1. Rb4SrU3S12 (Im-3m): r2SCAN+rVV10 shifted to the HSE06 gap absorption coefficient at 589 nm from direct transitions 33 per μm, photovoltaic efficiency limit of a 0.5 μm film from direct optical transitions 32.6 %
2. CdPbSTe (R3m, no. 160): AM05 (remark: doubtful: it includes the strain energy of another functional's geometry) ΔE$_{f}$ -0.35 eV atom⁻¹